DFT results

orthorhombic Al$_{2}$O$_{3}$ in Cmc2$_{1}$ was studied in r2SCAN, where its unit-cell volume equals 262.8 Å³ and its number of formula units Z equals 4.

Within PET-OMAD-S (machine-learned potential), MgTe in Cmc21 is found to have a cell volume of 266.7 Å³ and a number of atoms in the cell of 8.